compound; space group; theory; result
ordered Mg0.5Cd0.5Zn2Rh4Si; I4/mmm; r²SCAN+D3(BJ)-ATM+SOC; "unit cell volume 430.9 Å³; number of atoms in the cell 32"
PdAuYLa; F-43m; GGA-PBEsol; "unit cell volume 372.1 Å³; number of atoms in the cell 16; volume per atom 23.26 Å³"
YNiSn2; Cmcm; SG4; unit cell volume (16 atoms) 342.1 Å³
Pd5Si; R32; PET-OMat-S (machine-learned potential); unit cell volume (hexagonal axes, 18 atoms) 266.9 Å³